- Zn3SrTl4F12 in Im-3m, cubic: HSE06 computed E_g 5.27 eV
- NH4HS2O7 in P21/c: r2SCAN+rVV10 2p orbital population per O atom (occupied states) 4.8, VBM-referenced center of mass of the occupied O 2p partial DOS -2.83 eV
- SrCd3Ti4O12 in Im-3: r2SCAN hull distance 15 meV atom⁻¹, energy of cohesion 5.65 eV per atom, ρ 5.98 g/cm^3
- Li2HgO2 in I4/mmm: r2SCAN hull distance 121 meV atom⁻¹, energy of cohesion 3.22 eV per atom, ρ 7.09 g/cm^3, formation energy with SOC -1.372 eV per atom
- GaCa3O in Pm-3m, cubic: r2SCAN average Bader charge of Ca 1.33 e, average Bader charge of Ga -2.42 e, average Bader charge of O -1.57 e
- La2MgS4 in Pnma: r2SCAN+rVV10 rms vibrational amplitude of La in the a direction at 298 K 0.111 Å, RMS atomic displacement (La, b axis, 298 K) 0.102 Å, rms displacement of La along c at 298 K 0.111 Å, rms vibrational amplitude of Mg in the a direction at 298 K 0.134 Å, RMS atomic displacement (Mg, b axis, 298 K) 0.132 Å, rms displacement of Mg along c at 298 K 0.096 Å
- InPt2La4 in Pbam, orthorhombic: r2SCAN total spin moment (SOC included) 0.88 μB per formula unit
- InAl4P3As2 in R3m, at 3 GPa: PBEsol (remark: without LO-TO splitting) top zone-centre optical mode 472 cm⁻¹
- AlSc3N in Pm-3m, cubic: PET-OMAD-S (machine-learned potential) V/N 16.7 Å³ per atom
- NiZnSrF6 in P-31c, trigonal: r2SCAN+U V/N 14.0 Å³ per atom
- Ti3FeS6 in P-31c, trigonal: r2SCAN 3d orbital population per Fe atom (occupied states) 6.3, occupied Fe 3d band center relative to the Fermi level -3.77 eV, 3d orbital population per Ti atom (occupied states) 2.7, occupied Ti 3d band center relative to the Fermi level -3.41 eV, 3p orbital population per S atom (occupied states) 4.7, occupied S 3p band center relative to the Fermi level -4.00 eV
- quadruple perovskite Mn4Cu3YbO12: r2SCAN+U magnetic polarization J 0.67 T, spin polarization P at the Fermi energy 100 %
- Ca7GeN6 in Pbcn, orthorhombic: r2SCAN ω_LO,max 715 cm⁻¹
- amorphous As30Se50Te20: r2SCAN+rVV10 (remark: a learned potential made the glass) mass density 4.72 g/cm^3
- ordered Cd0.5Zn0.5SiO3 in P3m1, trigonal: B3LYP computed lowest direct bandgap 2.049 eV, median optical transition energy E_med 11.35 eV
- Au2PdMg5 in Pbam, orthorhombic: r2SCAN ħω_p 6.41 eV, rms band velocity at the Fermi level 9.28 ×10⁵ m/s, ρ_0 × λ 11.7 ×10⁻¹⁶ Ω m², ω_p,min 6.20 eV, maximum plasma frequency 6.62 eV, ρλ product along the best axis 11.4 ×10⁻¹⁶ Ω m²
- SnNiLa2O6 in P2_1/c, monoclinic: HSE06 computed direct band gap 4.76 eV, computed SOC-corrected band gap 4.76 eV
- Ga5N2As2Sb in R3m, rhombohedral: r2SCAN frequency of the lowest Γ-point optical mode (negative values denote imaginary frequencies) 39.04 cm⁻¹
- AgLa5S8 in I-4, tetragonal: r2SCAN stiffness matrix element C11 112 GPa, stiffness matrix element C12 47.1 GPa, stiffness matrix element C13 43.9 GPa, stiffness matrix element C33 129 GPa, stiffness matrix element C44 28.7 GPa, stiffness matrix element C66 20.4 GPa
- non-crystalline La0.9Hf0.1O1.55: r2SCAN+rVV10 (remark: a learned potential made the glass) mass density 6.528 g/cm^3, E 80.7 GPa, mean cationic coordination number ⟨CN⟩ 6.34, mean bond length 2.421 Å, ΔE_form -3.68 eV per atom
- trigonal Bi2Ge2Te5: HSE06 computed direct band gap 1.03 eV
- (001) Sc2Te3 surface in P2_1/m, monoclinic, Te termination above Sc, from the bulk band edges: r2SCAN+rVV10 surface electron affinity χ 5.80 eV
- Zn2Ge3O8 in C2/m, monoclinic: r2SCAN optical permittivity ε_opt 3.73, lattice contribution to the permittivity ε_latt 7.34, refr. index 1.93, birefringence 0.100, sub-bandgap reflectance 0.101, electronic polarisability 15.3 Å³ per formula unit
- Bi2CuSbSe5 in Cmc21: r2SCAN+rVV10 EFG tensor eigenvalue V_zz for Cu -2.06 ×10²¹ V/m², asymmetry parameter η of the Cu EFG tensor 0.45, absolute value of the nuclear quadrupole coupling constant of copper 11.0 MHz, maximum copper nuclear quadrupole resonance (NQR) frequency 5.67 MHz, EFG tensor eigenvalue V_zz for Sb -9.86 ×10²¹ V/m², asymmetry parameter η of the Sb EFG tensor 0.08